DFT results

HSE06 run on tetragonal BaAg2Ta2O7 (space group I4/mmm, #139) finished: theoretical direct gap E_g^dir = 2.98 eV, theoretical SOC-corrected band gap = 2.72 eV, theoretical direct gap E_g,dir with spin-orbit coupling included = 2.90 eV
r2SCAN + SOC run on λ-MoFe2 finished: m_L(Mo) with spins along the c direction = -0.010 Bohr magnetons, orbital moment of Mo for a-axis magnetisation = -0.015 Bohr magnetons
r2SCAN + SOC run on tetragonal AgIn2AsS2 (space group I-4m2, #119) (remark: The undoped crystal's own electrons and holes change the coefficient by 10 μV/K or more up to 10¹⁹ per cm³ at 600 K and up to 10²⁰ at 900 K, and the second set's often at heavier doping and lower temperature too. Those values, of which some even have their sign reversed, hang on the gap, and on giving electrons and holes the same relaxation time. r2SCAN usually makes a gap too narrow. HSE06 gives these bands a gap of 0.77 eV) finished: Seebeck coefficient along a at zero doping and T = 300 K = -334 μV/K, Seebeck coefficient along a at zero doping and T = 600 K = -160 μV/K, Seebeck coefficient along a at zero doping and T = 900 K = -108 μV/K, undoped c-axis Seebeck coefficient at 300 K = -338 μV/K, undoped c-axis Seebeck coefficient at 600 K = -174 μV/K, undoped c-axis Seebeck coefficient at 900 K = -135 μV/K
PBEsol+DMFT run on rhombohedral YNi2TaO6 (space group R3, #146), constrained to the ScNi2TaO6 lattice finished: largest paramagnetic-state d-shell local moment at long times = 1.853 Bohr magnetons, maximum instantaneous local moment of a d shell = 1.901 Bohr magnetons
r2SCAN run on Pd3Ag2Sn (space group Cmmm) finished: incompressibility = 136 GPa
r2SCAN run on hexagonal Ba2Mg2CuP3 (space group P6_3/mmc, #194), absolute temperature 300 K finished: frequency below which phonons contribute 50% of κ_L in 100 nm grains = 87 1/cm, frequency below which phonons contribute 90% of κ_L in 100 nm grains = 213 1/cm
HSEsol run on orthorhombic indium orthovanadate (InVO4) (space group Cmcm, #63) finished: aggregate shear modulus = 47.5 GPa, tensile modulus (isotropic) = 122 GPa, ν (polycrystalline) = 0.282, elastic stiffness coefficient c11 = 228 GPa, elastic stiffness coefficient c12 = 74.2 GPa, elastic stiffness coefficient c13 = 82.9 GPa
r2SCAN run on BAs, Ar migration by the interstitial mechanism, zinc-blende, charge 0 (remark: this method missed its lab check) finished: migration barrier in all three dimensions = 1.81 eV
PET-OMat-S (machine-learned potential) run on monoclinic Be2Si2PSb3 (space group C2, #5) finished: wavenumber of the lowest-lying optical phonon at the Brillouin zone centre (negative if imaginary) = 93.02 1/cm
Boltzmann equation in the hybrid HSE06 run on chalcopyrite cadmium tin diphosphide finished: off-diagonal share of the lattice thermal conductivity at 300 K in an HSE06 BTE calculation = 0.64 %, lattice thermal conductivity anisotropy ratio κ_max/κ_min at 300 K (BTE, HSE06) = 1.05, lattice contribution to the thermal conductivity at 300 K, minimized over direction (Boltzmann equation, HSE06 hybrid functional) = 19.39 W/m-K, HSE06 mean relative line width of the phonon modes at 300 K from the Peierls-Boltzmann equation = 0.46 %, HSE06 lattice thermal conductivity κ_lat at 300 K, averaged over x, y and z = 19.7 W/m-K [measured: thermal conductivity = 14 W/(m K) (chalcopyrite, 300 K)]
r2SCAN run on cubic sodium tetrathioantimonate (Na3SbS4) (space group I-43m, #217) finished: powder SHG coefficient = 12.5 pm/V, max. d_SHG (all polarizations parallel) = 17.1 pm/V, refractive index = 2.089, Miller δ = 0.329 pm/V
r2SCAN+rVV10 with HSE06 band edges run on RbTmS2(10-14)/ZnF2(101) stack, lattice match 2 (remark: 4f levels left out) finished: valence band offset of RbTmS2 with respect to ZnF2 = 3.89 eV, conduction band offset of RbTmS2 with respect to ZnF2 = 0.920 eV
r2SCAN shifted to the HSE06 gap run on orthorhombic yttrium metaborate (YB3O6) (space group Ibam, #72) finished: long-wavelength index of refraction = 1.70, high-frequency dielectric constant = 2.91, n(589 nm) = 1.72, static electronic birefringence = 0.033, optical birefringence at 589 nm = 0.033, V_d = 75
r2SCAN run on hexagonal CuTi4N2S (space group P-6m2, #187) finished: density of electronic states at ε_F = 0.60 per eV per atom
r2SCAN, harmonic run on orthorhombic HfPd5 (space group Cmmm, #65) finished: r2SCAN frequency of the lowest optical mode at Γ (negative values denote imaginary frequencies) = 109 1/cm, r2SCAN frequency of the highest-lying Γ phonon before the LO-TO correction = 201 1/cm, lowest wavenumber of the cell-doubling phonons calculated with r2SCAN (negative if imaginary) = 65 1/cm, largest imaginary phonon frequency (r2SCAN, given as negative, 0 if none) = 0 1/cm, highest frequency in the r²SCAN phonon dispersion = 212 1/cm, first moment of the normalized r2SCAN phonon density of states = 136 1/cm
r2SCAN run on Sr4InSi (space group C2/c) finished: (ρλ)_max (worst transport axis) = 159 ×10⁻¹⁶ Ω m², spin polarization of the current = -10 %